Computed values

NbCoZn (P-62m) by DFT-r2SCAN => calculated band gap 0.00 eV
ordered Ca₂Mg₀.₅Zn₀.₅Ga (R-3m) by DFT-r2SCAN => reflectance (450 nm) 62 %, reflectance (550 nm) 57 %, reflectance (633 nm) 53 %, reflectance (650 nm) 56 %
Ba4Ir (Cmmm) by r2SCAN+rVV10 => electrons per atom (filled shells, Ba 5p) 6.0, band centre from the Fermi level (filled shells, Ba 5p) -14.14 eV, electrons per atom (filled shells, Ir 5d) 8.8, band centre from the Fermi level (filled shells, Ir 5d) -1.92 eV
Ba₃Pd₂Ga₂ (Immm) by DFT-r2SCAN => colour CIELAB (L*) 78, colour CIELAB (a*) -1, colour CIELAB (b*) 4, colour CIELAB (C*) 4
MgY₃C (Pm-3m) by DFT (LDA) => lowest optical phonon at the zone centre (negative if imaginary) 102.2 cm⁻¹
BaSrCuGeSi₂ (Fmmm) by DFT-r2SCAN => plasma frequency 1.29 eV, rms Fermi velocity 3.05 ×10⁵ m/s, resistivity times mean free path 97.2 ×10⁻¹⁶ Ω m², lowest plasma frequency 0.86 eV, highest plasma frequency 1.79 eV, resistivity times mean free path along best axis 52.9 ×10⁻¹⁶ Ω m²
Y₂NiPt₄Al₃ (P-4m2) by DFT-r2SCAN => states at Fermi level with spin-orbit coupling 0.49 per eV per atom, cohesive energy with spin-orbit coupling 5.47 eV/atom
LaZrN₂ (R-3m), Pb-on-Zr substitution, 1 in 7 by r2SCAN+SOC => density of states within about 0.4 eV of the Fermi level 0.261 states/eV per atom